formula; symmetry; method; result
orthorhombic Cu4In3Sn; Pmm2; PET-OMat-S (machine-learned potential); cell volume (Z = 1) 146.0 Å³
monoclinic Rb2Tl3Mo2I11; Cm; r²SCAN; "unit cell volume (36 atoms) 1521 Å³; volume per atom 42.26 Å³"
δ-tungsten mononitride; -; OFR2; unit cell volume (2 atoms) 20.39 Å³
trigonal CdHgS2; P3m1; GGA-PBEsol; "conventional cell volume 100.7 Å³; number of formula units Z 1"